BeGeN$_2$ (Pna2$_1$, #33)
functional: r²SCAN+rVV10
unit cell volume: 147.0 Å³
number of formula units Z: 4

C30H36Br2N2O4 (P-1)
functional: r²SCAN+D4
unit cell volume: 687.6 Å³
number of formula units Z: 1

As$_2$BiH$_3$Sr$_3$Zn$_3$ (R3, #146)
functional: DFT-HSE06
unit cell volume (hexagonal axes, Z = 3): 722.8 Å³
volume per atom: 20.08 Å³

CdPbSe$_2$ (C2/m, #12)
functional: PET-MAD-S 1.6 (machine-learned potential)
unit cell volume (Z = 4): 418.0 Å³
volume per atom: 26.12 Å³

zinc blende InSb (F$\bar{4}$3m, #216)
functional: PET-OMat-S (machine-learned potential)
unit cell volume (Z = 4): 292.0 Å³

CdO$_3$Pt (R$\bar{3}$, #148)
functional: DFT-r2SCAN
unit cell volume (hexagonal axes): 373.5 Å³
number of formula units Z: 6

LiLuZnWO6 (R3)
functional: DFT-r2SCAN
unit cell volume (hexagonal axes): 342.3 Å³
number of atoms in the cell: 30
volume per atom: 11.41 Å³

LaN$_4$Ta$_5$ (C2/m, #12)
functional: DFT-r2SCAN
unit cell volume: 276.6 Å³
number of formula units Z: 2

Fe$_2$Ga$_2$MgN$_5$ (C2, #5)
functional: DFT-r2SCAN
unit cell volume (20 atoms): 228.6 Å³

CdCl$_6$I$_2$Pb$_3$ (C2/m, #12)
functional: r²SCAN+rVV10
unit cell volume (Z = 2): 793.2 Å³
volume per atom: 33.05 Å³

Au$_2$SbV (Pmmn, #59)
functional: r²SCAN+rVV10
unit cell volume (16 atoms): 300.0 Å³
volume per atom: 18.75 Å³

PtRu (P4/mmm, #123)
functional: PET-OMat-S (machine-learned potential)
unit cell volume: 29.29 Å³
number of formula units Z: 1